crystal; method; interfacial energy per unit area (γ_int) [J/m^2]
Dy/GaSb(100) contact; r2SCAN meta-GGA; -2.53
CoGa/AlN(0001) contact; r2SCAN meta-GGA; 1.61